Crystal, Symmetry, Method, Remark, Result
MgCuAg2, "I4/mmm, #139", r2SCAN, -, unit cell volume (Z = 2) 127.8 Å³; volume per atom 15.97 Å³
SrSc2O4, "Fd-3m, #227", r2SCAN, -, unit cell volume (Z = 8) 792.9 Å³; volume per atom 14.16 Å³
Hg2Zn3S5, "R3m, #160", PBEsol, -, volume of the unit cell (hexagonal axes) 645.6 Å³; number of formula units Z 3; volume per atom 21.52 Å³
Co6SiGe, Fm-3m, PET-OMat-S (machine-learned potential), -, unit cell volume 351.4 Å³; number of formula units Z 4
Cs2BaZn2S4, C2/m, r2SCAN, -, unit cell volume 541.8 Å³; number of atoms in the cell 18
NdRuAsO, P4/nmm, PET-OMat-S (machine-learned potential), -, unit-cell volume (Z = 2) 141.8 Å³
chalcopyrite CuGaS2, I-42d, r2SCAN, -, volume of the unit cell (Z = 4) 297.4 Å³
ScInS3, "Cmc21, #36", HSE06, -, unit cell volume 504.2 Å³; number of atoms in the cell 20
CsNa2PSe4, I-42m, r2SCAN, -, unit-cell volume (Z = 2) 499.8 Å³; volume per atom 31.24 Å³
TaNb3Ru4, "I4/mmm, #139", optPBE-vdW, -, cell volume 257.2 Å³; number of formula units Z 2; volume per atom 16.07 Å³
In3Al3P5N, "P3m1, #156", MS-B86bl, -, unit cell volume 259.0 Å³; number of formula units Z 1; volume per atom 21.58 Å³
Mn3SSe2, "C2/m, #12", PBEsol, -, volume of the unit cell 211.9 Å³; number of atoms in the cell 12; volume per atom 17.66 Å³
La2MgO2, "I4/mmm, #139", HSE06, -, unit cell volume (10 atoms) 237.7 Å³
NdNi2Sn2, "P4/nmm, #129", r2SCAN, -, unit cell volume 197.4 Å³; number of atoms in the cell 10
In3Al2AsSb4, "R3m, #160", BEEF-vdW, -, unit cell volume (hexagonal axes) 992.6 Å³; number of formula units Z 3
ilmenite-type ZnMnO3, -, PET-OMat-S (machine-learned potential), -, "unit cell volume (hexagonal axes, 30 atoms) 307.6 Å³; volume per atom 10.25 Å³"
YSn, "Cmcm, #63", r2SCAN, -, unit cell volume (8 atoms) 220.3 Å³
Co5Al4, "I4/mmm, #139", r2SCAN, -, unit cell volume (18 atoms) 220.8 Å³
SrCaCu2As2, P-3m1, PET-OMAD-S (machine-learned potential), -, cell volume V 122.8 Å³; number of atoms in the cell 6
TiCo2Al5, "I4/mmm, #139", EAM (force field), doubtful: it relaxed to a cell whose proportions differ from the given one's by over 8%, cell volume V 245.1 Å³; number of atoms in the cell 16
Mg4HgSe2Te3, Imm2, AM05, -, volume of the conventional unit cell (20 atoms) 626.9 Å³
CdSe, P4/nmm, r2SCAN+D4, -, conventional cell volume (4 atoms) 100.3 Å³
SnSe2, "I4/mcm, #140", LDA, -, volume of the conventional unit cell (12 atoms) 289.9 Å³
rhombohedral BaTiO3, -, PBEsol, -, "cell volume V (hexagonal axes, 15 atoms) 192.8 Å³"
BiTaSe4, "P-6m2, #187", PBE+D3(BJ), -, cell volume V 144.6 Å³; number of atoms in the cell 6; volume per atom 24.09 Å³
TaW2MoS8, P3m1, r2SCAN+D3(BJ), -, unit cell volume 219.4 Å³; number of atoms in the cell 12; volume per atom 18.28 Å³
CrAl3, "I4/mmm, #139", r2SCAN, -, unit cell volume (8 atoms) 117.6 Å³; volume per atom 14.70 Å³
Na2SiMoN4, "I-4, #82", r2SCAN-L, -, unit-cell volume 214.2 Å³; number of atoms in the cell 16
Cu2GaFeO4, "P-6m2, #187", r2SCAN, -, cell volume V (16 atoms) 177.6 Å³
La2FeIn6Sn2, "P4/mmm, #123", PBE, -, conventional cell volume (11 atoms) 282.8 Å³
Ba2NiSbO6, "Fm-3m, #225", SCAN, -, volume of the unit cell (40 atoms) 513.1 Å³; volume per atom 12.83 Å³
Ta4MoRuC2N4, "Cm, #8", PBEsol, -, cell volume (24 atoms) 269.7 Å³